GaTaSe2 (space group P-6m2, no. 187) / r2SCAN meta-GGA / states at Fermi level with spin-orbit coupling 0.39 per eV per atom
RbKAl2Sn2 (space group P4mm) / r2SCAN meta-GGA / plasma frequency 2.69 eV / rms Fermi velocity 6.91 ×10⁵ m/s / resistivity times mean free path 51.9 ×10⁻¹⁶ Ω m² / lowest plasma frequency 0.25 eV / highest plasma frequency 3.29 eV / resistivity times mean free path along best axis 34.7 ×10⁻¹⁶ Ω m²
Rh2PdPt3 (space group P4/mmm, no. 123) / r2SCAN meta-GGA / bulk modulus 246 GPa
YZrP2 (space group P4/mmm, no. 123) / r2SCAN meta-GGA / plasma frequency 5.08 eV / rms Fermi velocity 7.88 ×10⁵ m/s / resistivity times mean free path 15.3 ×10⁻¹⁶ Ω m² / lowest plasma frequency 4.92 eV / highest plasma frequency 5.39 eV / resistivity times mean free path along best axis 13.9 ×10⁻¹⁶ Ω m²
Li2ZnAt4 (space group I-42m, no. 121) / r2SCAN shifted to the HSE06 gap with spin–orbit coupling / refractive index at 589 nm (across c) 2.31 / refractive index at 589 nm (along c) 2.30
Sc3Pd2Ga7 (space group Cmmm, no. 65) / r2SCAN meta-GGA / volume 17.6 Å³ per atom
amorphous La48Si47Y5 oxide / r2SCAN meta-GGA (remark: a learned potential made the glass) / formation energy -3.40 eV/atom
BaCaZnSb2 (space group Cmc21), holes / r2SCAN with spin–orbit coupling (remark: The undoped crystal's own electrons and holes change the coefficient by 10 μV/K or more up to 10¹⁸ per cm³ at 300 K, up to 10¹⁹ at 600 K and up to 10¹⁹ at 900 K, and the second set's often at heavier doping and lower temperature too. Those values, of which some even have their sign reversed, hang on the gap, and on giving electrons and holes the same relaxation time. r2SCAN usually makes a gap too narrow. HSE06 gives these bands a gap of 0.36 eV) / Seebeck coefficient at 900 K (doping 1e+18 per cm³) -23 μV/K / Seebeck coefficient at 900 K (doping 1e+19 per cm³) 84 μV/K / Seebeck coefficient at 900 K (doping 1e+20 per cm³) 180 μV/K / Seebeck coefficient at 900 K (doping 1e+21 per cm³) 60 μV/K